Calculated properties

Ga2AlAs3 [I-4m2] (-1.2% biaxial strain in the (001) plane) was studied in r2SCAN, where its mean atomic volume equals 22.5 Å^3/atom. Within HSE06, MnYTeO6 [No. 15] is found to have a calculated electronic band gap of 3.20 eV. Within r2SCAN with spin–orbit coupling, electrons in Zn(AsF6)F [Imma] is found to have a maximum power factor per unit relaxation time (PF/τ) at room temperature of 3.5 ×10¹⁰ W/(m K² s), a maximum power factor per unit relaxation time (PF/τ) at 600 K of 9.6 ×10¹⁰ W/(m K² s) and a maximum power factor per unit relaxation time (PF/τ) at 900 K of 17 ×10¹⁰ W/(m K² s). Within r2SCAN, Ru6Ga5Sb [Immm] is found to have a DOS at E_F with SOC of 0.64 per eV per atom. AgRhO3 [R-3] was studied in HSE06, where its calculated direct gap E_g^dir equals 0.33 eV. Within r2SCAN+rVV10 shifted to the HSE06 gap, CeCdCl6 [C2/m] is found to have a n (E ∥ b, λ = 589 nm) of 1.97, a 589 nm refractive index for polarization 50° off the c-axis of 2.06 and an index of refraction at 589 nm along a principal axis tilted 33° from a of 2.09. Sc3Cu2Al4 [C2/m] was studied in r2SCAN, where its intensity reflection coefficient at 450 nm equals 37 %, its intensity reflection coefficient at 550 nm equals 46 %, its intensity reflection coefficient at 633 nm equals 52 % and its intensity reflection coefficient at 650 nm equals 54 %. Within r2SCAN, ZrMgP2 [No. 166] is found to have a mean atomic volume of 19.1 Å^3/atom. Within r2SCAN, VNa3O4 [No. 2] is found to have a net magnetization of 0.00 μB per atom. Within r2SCAN, cubic BaSO4 is found to have a ΔE_f of -2.30 eV/atom. In the lab, BaSO4 (Pnma) shows a formation enthalpy of -2.531 eV/atom (298.15 K). Within r2SCAN, Ir2Ba4O9 [No. 164] is found to have a slope of ln(magnetic moment) vs. ln(volume) of 0.03 and a modulus of hydrostatic compression of 88.8 GPa. Within r2SCAN, τ-MnAl [P4/mmm] is found to have a G of 82.7 GPa, a Young's modulus of elasticity of 193 GPa, a Poisson coefficient of 0.17, a theoretical density of 4.90 g cm⁻³, a modulus of hydrostatic compression of 94.6 GPa and an A_U of 1.3. In experiments on MnAl (τ (L1_0), P4/mmm), the density is 5.2 g/cm³. F_{O} in Au2BaO4 [No. 88] was studied in r2SCAN with HSE06 band edges (remark: further charges may be stable), where its unpaired electron count at charge +1 equals 0.00 and its unpaired electron count at charge 0 equals 1. TiTa3C2N2 [R-3m] was studied in r2SCAN, where its bulk elastic modulus equals 326 GPa. Within SevenNet-l3i5 (machine-learned potential), Co3V2 [No. 139] (at 4 gigapascals) is found to have a mean atomic volume of 11.2 Å^3/atom. Within r2SCAN, ThGeS [I4/mmm] is found to have a DOS at E_F with SOC of 0.22 per eV per atom.